{"formula": "Lu2 Mo4 O15", "sg": "P21/c, No. 14", "xc": "HSE", "conventional cell volume [Å³]": 662.3, "number of atoms in the cell": 42}
{"formula": "Lu2AuO2", "sg": "I4/mmm", "xc": "optB88-vdW", "volume of the unit cell [Å³]": 167.8, "number of formula units Z": 2}
{"formula": "Al1 Co1 Sn1", "sg": "Pnma, No. 62", "xc": "PET-OMat-S (machine-learned potential)", "volume of the unit cell (Z = 4) [Å³]": 202.2}
{"formula": "Al2 As1 P1", "sg": "R3m, No. 160", "xc": "PBE+D4", "unit-cell volume (hexagonal axes) [Å³]": 258.5, "number of formula units Z": 3}
{"formula": "Al2 Au2 S3 Se1", "sg": "P1, No. 1", "xc": "rMS-RPBEl", "volume of the conventional unit cell [Å³]": 160.4, "number of formula units Z": 1}
{"formula": "MgRhSb", "sg": "Pnma", "xc": "r²SCAN+rVV10", "cell volume (Z = 4) [Å³]": 224.2}
{"formula": "O3 Rb2 Sn2", "sg": "R-3m, No. 166", "xc": "SevenNet-0 (machine-learned potential)", "volume of the unit cell (hexagonal axes, Z = 3) [Å³]": 523.1, "volume per atom [Å³]": 24.91}
{"formula": "PbHg4S3Se2", "sg": "C2/m", "xc": "PET-MAD-S 1.6 (machine-learned potential)", "cell volume [Å³]": 469.8, "number of formula units Z": 2}
{"formula": "α-PbO2-type SnO2", "sg": "Pbcn", "xc": "rigid-ion Morse (force field)", "volume of the conventional unit cell [Å³]": 142.2, "number of formula units Z": 4}
{"formula": "Gd2 Nb1 O5", "sg": "P4mm, No. 99", "xc": "r²SCAN", "conventional cell volume [Å³]": 133.0, "number of atoms in the cell": 8}
{"formula": "C4H4S2", "sg": "P21, No. 4", "xc": "r²SCAN+D3(BJ)-ATM", "unit-cell volume (20 atoms) [Å³]": 283.6}
{"formula": "Al2 Ba1 S4", "sg": "I422, No. 97", "xc": "HISS", "cell volume V (Z = 2) [Å³]": 356.3}
{"formula": "Al2 S2 Se1", "sg": "Immm, No. 71", "xc": "optB88-vdW", "unit cell volume [Å³]": 195.5, "number of formula units Z": 2}
{"formula": "Al2 Co1 Cu1", "sg": "Fm-3m, No. 225", "xc": "EAM (force field)", "cell volume V (Z = 4) [Å³]": 213.5}
{"formula": "CaZrPt2", "sg": "P4/mmm", "xc": "r²SCAN", "conventional cell volume (4 atoms) [Å³]": 81.23}
{"formula": "Fe3Ge2Si", "sg": "P6/mmm", "xc": "r²SCAN", "volume of the conventional unit cell (6 atoms) [Å³]": 84.84}